First-principles data

formula; symmetry; case; functional; remark; result; measured
NiGa2Sb3; Imm2; -; r²SCAN+rVV10; -; "theoretical density 5.93 g/cm3; E_hull (compound itself excluded from the hull) 230 meV atom⁻¹; atomization energy per atom 3.23 eV atom⁻¹; N(EF) 0.55 per eV per atom"; -
tetragonal AlZnCaSbO6; P4_2/n, No. 86; -; DFT (r2SCAN); -; "theoretical density 5.59 g/cm3; E_hull (compound itself excluded from the hull) 68 meV atom⁻¹; atomization energy per atom 5.06 eV atom⁻¹"; -
NaCaBiSnTe4; Pmmm; -; r²SCAN+rVV10; -; "theoretical density 5.95 g/cm3; atomization energy per atom 3.24 eV atom⁻¹; N(EF) 0.121 per eV per atom"; -
cubic KrF2; Fm-3m, No. 225; at 4 GPa; r²SCAN+D3(BJ); -; "theoretical density 4.082 g/cm3; mean nearest-neighbour (NN) spacing 2.525 Å; shortest Kr–X distance (X any atom) 2.525 Å"; KrF2 (solid) at ambient pressure: density 3.24 g/cm³
orthorhombic Bi2O2S; Pnnm, No. 58; -; DFT (r2SCAN); -; "theoretical density 8.87 g/cm3; E_hull (compound itself excluded from the hull) -29 meV atom⁻¹; atomization energy per atom 3.68 eV atom⁻¹"; -
a-Al2HfO5; -; -; r²SCAN+rVV10; a learned potential made the glass; mass per unit volume 5.72 g/cm3; -
TaOBr3; C2/m; -; DFT (r2SCAN); -; "theoretical density 5.23 g/cm3; E_hull (compound itself excluded from the hull) -13 meV atom⁻¹; atomization energy per atom 4.62 eV atom⁻¹"; -
monoclinic MoSnO2; P2/c, No. 13; -; r²SCAN+U+rVV10; -; theoretical density 6.83 g/cm3; -